First-principles data

Crystal & Theory & Remark & Work of separation per unit area [J m⁻²] \\
\hline
P4/mmm TiAlN2(001) [rock salt (100)] on Pnma Sb2Se3(101) & r2SCAN+rVV10 & this method failed a lab check: work of separation & 1.16 \\